DFT results

## TiGeTe [No. 129]
r2SCAN+rVV10 results
N(E_F): 0.25 per eV per atom

## tantalum ruthenium boride (TaRuB) [No. 51]
r2SCAN meta-GGA results
N(E_F): 0.53 per eV per atom